DFT results

According to HSE03+SOC, NbSn2Te6 (space group C2/m) has a density of states within about 0.2 eV of the Fermi energy of 0.465 states/eV per atom.

According to LDA, TaN (space group P63/mmc) has a density of states within about 0.2 eV of the Fermi energy of 0.184 states/eV per atom.

At the r²SCAN level, CuPt (space group Pm-3m) shows a density of states within about 0.2 eV of the Fermi energy of 1.211 states/eV per atom, a mean Fermi velocity ⟨vF⟩ of 3.060 10⁵ m/s and a relative energy vs. the Pmmn polymorph of -4.95 meV atom⁻¹.

At the MS-PBEl level, CaBaSb2N2 (space group P-4m2) (remark: doubtful) shows a density of states within about 0.2 eV of the Fermi energy of 0.381 states/eV per atom.

At the LDA level, TiW2SiC4 (space group P3m1) shows a density of states within about 0.2 eV of the Fermi energy of 0.477 states/eV per atom.

At the r²SCAN level, AlZr2 (space group I4/mcm) shows a density of states within about 0.2 eV of the Fermi energy of 1.044 states/eV per atom.

At the GGA-PBEsol level, Ag2CuAlSe4 (space group I-4) shows a density of states within about 0.2 eV of the Fermi energy of 0.720 states/eV per atom.

At the HISS level, AgCu4Ir (space group P3m1) (under uniaxial strain of +1% in the [11-20] direction) (remark: doubtful: the average over energy may be far from the value at the Fermi level itself, and can even change the other way) shows a density of states within about 0.2 eV of the Fermi energy of 0.359 states/eV per atom.

According to LDA, Ti4ZnAlN2 (space group P-6m2) has a density of states within about 0.2 eV of the Fermi energy of 0.415 states/eV per atom.

At the HSE06 level, K2TiN2 (space group P-3m1) (-1.2% biaxial strain in the (0001) plane) shows a density of states within about 0.2 eV of the Fermi energy of 0.357 states/eV per atom, a strain energy of 3.469 meV atom⁻¹ and a direction-averaged in-plane stress σip (positive for tension) of -2.440 GPa.

According to r²SCAN+D3(BJ)-ATM, CsCl-type RuV (+2% equibiaxial strain in (110)) has a density of states within about 0.2 eV of the Fermi energy of 1.595 states/eV per atom, a mean Fermi velocity ⟨vF⟩ of 3.049 10⁵ m/s, a strain energy of 12.67 meV atom⁻¹ and a direction-averaged in-plane stress σip (positive for tension) of 7.219 GPa.

According to TM, TaRu (space group P4/mmm) (+1% biaxial strain in the (100) plane) has a density of states within about 0.2 eV of the Fermi energy of 0.994 states/eV per atom, a mean Fermi velocity ⟨vF⟩ of 4.832 10⁵ m/s, a strain energy of 3.898 meV atom⁻¹ and a direction-averaged in-plane stress σip (positive for tension) of 4.042 GPa.